Simulation summary

crystal	symmetry	case	functional	remark	result
Mn4CoGa	P42/mmc	(101) surface	r²SCAN	-	surface energy σ 1.8 J/m2
a-Fe-B (26 at.% B, balance Fe)	-	-	r²SCAN	a learned potential made the glass	specific heat capacity in the harmonic approximation at 500 K 0.525 J/(g K); specific heat capacity in the harmonic approximation at 600 K 0.536 J/(g K)
monoclinic Ag$_3$CdPt$_6$	#6	+1.5% biaxial strain in the (010) plane	r²SCAN	-	lowest zone-centre optic mode frequency (negative when imaginary) 31.43 cm-1
AgCuBi2S2Te2	C2	-	r²SCAN	-	lowest zone-centre optic mode frequency (negative when imaginary) 12.55 cm-1
monoclinic C$_{12}$H$_{19}$O$_4$P	#4	-	HSE	-	calculated E$_{gap}$ 5.5 eV
orthorhombic Ge$_4$LaPt$_2$Y	#71	-	r²SCAN	-	N(E$_F$) 0.31 per eV per atom
monoclinic Ag$_2$CdS$_3$SiTe	#8	at 300 K	r²SCAN	-	cubic anharmonic force as a percentage of the harmonic force at classical thermal displacements 22; 100 × τ$_{4ph}$⁻¹/τ$_{total}$⁻¹ for heat-carrying modes 31; Wigner coherence term as a percentage of total κ$_L$ 18
Pb6SSe5	C2/m	-1% biaxial strain in the (100) plane	HSE	-	atomic volume 29 Å³ per atom
orthorhombic CdO$_{10}$V$_4$	#38	+1.5% uniaxial strain along [001]	SevenNet-0 (machine-learned potential)	-	atomic volume 16 Å³ per atom
monoclinic AuCs$_2$Cu$_2$I$_6$	#12	-	r2SCAN+rVV10	-	Cu–I nearest-neighbor distance 2.50 Å; Au–I nearest-neighbor distance 2.77 Å; Cs–Au nearest-neighbor distance 3.68 Å
monoclinic PSbSnZn	#9	at 600 K	r2SCAN+rVV10	-	ω at 50% κ$_{ph}$ accumulation 39 cm-1; ω at 90% κ$_{ph}$ accumulation 82 cm-1
orthorhombic CoGe$_2$IrTa$_2$	#26	+2.4% biaxial strain in the (100) plane, other dimensions held	r²SCAN	-	average distance from each atom to its closest neighbor 2.509 Å; shortest Ta–X distance (X in the first shell) 2.682 Å; longest Ta–X distance (X = first-shell neighbor) 3.462 Å
orthorhombic Ag$_2$SiTe$_3$	#36	-	r2SCAN+rVV10	-	ω$_{max}$ 386 cm-1; highest zone-center longitudinal optical phonon frequency 378 cm-1; mean vibrational frequency 131 cm-1; θ$_D$ (from mean phonon frequency) 251 K; width of the largest phonon bandgap 118 cm-1; zero-point energy 24.3 meV/atom
orthorhombic Mg$_2$N$_4$SiTi	#31	-	r²SCAN	-	single-axis rms displacement u$_{rms}$ (Mg, 298 K) 0.072 Å; single-axis rms displacement u$_{rms}$ (Ti, 298 K) 0.059 Å; single-axis rms displacement u$_{rms}$ (Si, 298 K) 0.058 Å; single-axis rms displacement u$_{rms}$ (N, 298 K) 0.068 Å
orthorhombic Mg$_4$NiPt$_2$RhSb$_4$	#23	-	PET-OMat-S (machine-learned potential)	-	atomic volume 20 Å³ per atom
tetragonal As$_4$MgSi$_2$Zn	#82	-	r²SCAN	-	ω$_{max}$ 420 cm-1; highest zone-center longitudinal optical phonon frequency 408 cm-1; mean vibrational frequency 222 cm-1; θ$_D$ (from mean phonon frequency) 425 K; width of the largest phonon bandgap 61 cm-1; zero-point energy 41.2 meV/atom